{"compound": "manganese niobium chloride MnNbCl6", "space_group": "P2/m, #10", "method": "r2SCAN+U+rVV10", "calculated least direct gap [eV]": 0.65}